As₆CsNa₁₅Rb₂ in P31m was studied in r²SCAN+rVV10, where its cell volume V (24 atoms) equals 688.1 Å³.

InZnZr₂ in I4/mmm was studied in MACE-MPA-0 (machine-learned potential), where its cell volume V (Z = 2) equals 163.2 Å³.

K2SrZn2S4 in C2/m was studied in r²SCAN+SOC, where its cell volume V (Z = 2) equals 460.9 Å³ and its volume per atom equals 25.61 Å³.

Within DFT-PBEsol, ordered CdS₀.₂Se₀.₄Te₀.₄ in R3m (remark: doubtful) is found to have a cell volume V (hexagonal axes) of 706.9 Å³ and a number of atoms in the cell of 30.

gamma titanium monoaluminide was studied in vdW-DF, where its cell volume V equals 33.62 Å³ and its number of atoms in the cell equals 2.

CFO₃RbSn in Cm was studied in DFT-r2SCAN, where its cell volume V (Z = 2) equals 250.9 Å³ and its volume per atom equals 17.92 Å³.

Within DFT-r2SCAN, Ag3VO4 in C2/c is found to have a cell volume V (32 atoms) of 462.3 Å³ and a volume per atom of 14.45 Å³.

Within optB88-vdW, B1 holmium mononitride is found to have a cell volume V of 115.4 Å³, a number of formula units Z of 4 and a volume per atom of 14.42 Å³.

Pb₆SSe₄Te in P3m1 was studied in GFN1-xTB (tight binding), where its cell volume V equals 316.3 Å³ and its number of formula units Z equals 1.

Ni₄YZn in Cmmm was studied in DFT-PBE, where its cell volume V (12 atoms) equals 169.6 Å³ and its volume per atom equals 14.13 Å³.

Cs₃O₄Ta in I4̄2m was studied in r²SCAN+D3(BJ)-ATM, where its cell volume V (16 atoms) equals 436.1 Å³ and its volume per atom equals 27.26 Å³.

Within DFT-PBE, Au₄InSb in F4̄3m is found to have a cell volume V of 505.7 Å³ and a number of formula units Z of 4.

Within DFT-PBEsol, Si4Ge3C in P-43m is found to have a cell volume V (Z = 1) of 143.4 Å³ and a volume per atom of 17.93 Å³.

ordered Zr₂.₅Ti₀.₅Ir in P4̄m2 was studied in DFT-PBEsol, where its cell volume V (8 atoms) equals 148.0 Å³.

Within MACE-MPA-0 (machine-learned potential), Sr2HfTiO6 in Amm2 is found to have a cell volume V of 268.8 Å³ and a number of atoms in the cell of 20.

Within DFT-HSE06, Se₃SnTeZn₃ in R3m is found to have a cell volume V (hexagonal axes, 24 atoms) of 668.5 Å³.

Within HSE06+D3, Mg5Te4Se in R-3m is found to have a cell volume V (hexagonal axes) of 704.4 Å³ and a number of formula units Z of 3.

AlGePt₂ in Pmc2₁ was studied in PET-OMAD-S (machine-learned potential), where its cell volume V equals 126.0 Å³ and its number of formula units Z equals 2.

MnTe₂ (manganese ditelluride) in Pa3̄ was studied in SevenNet-l3i5 (machine-learned potential), where its cell volume V equals 299.9 Å³, its number of formula units Z equals 4 and its volume per atom equals 24.99 Å³.

Within rMS-RPBEl, LuNiZn₄ in F4̄3m is found to have a cell volume V of 368.3 Å³ and a number of formula units Z of 4.

Within r²SCAN+U, Rb₂NiF₆ (rubidium hexafluoronickelate(IV)) in Fm3̄m is found to have a cell volume V (36 atoms) of 593.6 Å³ and a volume per atom of 16.49 Å³.

Within PBE+D3(BJ), AuCl₄Ga in C2/m is found to have a cell volume V of 281.2 Å³ and a number of formula units Z of 2.

Si₃Te₂Th₄ in P3̄m1 was studied in DFT-r2SCAN, where its cell volume V equals 493.7 Å³ and its number of formula units Z equals 2.

Na₃Pt₂Ti in P4/mmm was studied in DFT-r2SCAN, where its cell volume V (6 atoms) equals 134.6 Å³.